Measured properties

According to lab measurements, HfMoNbTiZr (polycrystal, normal state at 9 T, as-cast) has a Sommerfeld coefficient of 28.8 mJ/(mol K²).
In the laboratory, YbCo2Zn20 (Fd-3m, CeCr2Al20 type) shows a Sommerfeld coefficient of 7889 mJ/(mol K²).
According to lab measurements, Cu has a Sommerfeld coefficient of 0.668 mJ/(mol K²).
In the laboratory, Nb0.2Re0.2Zr0.2Hf0.2Ti0.2 (bcc) shows a Sommerfeld coefficient of 5.7 mJ/(mol K²).
In the laboratory, LaRh2 shows a Sommerfeld coefficient of 6.39 mJ/(mol K²).
According to lab measurements, Ti0.6321Nb0.3639Mn0.0040 (Im-3m, bcc, beta-annealed and quenched) has a Sommerfeld coefficient of 10.34 mJ/(mol K²).
In the laboratory, Co shows a Sommerfeld coefficient of 5 mJ/(mol K²).
In the laboratory, Sb shows a Sommerfeld coefficient of 0.12 mJ/(mol K²).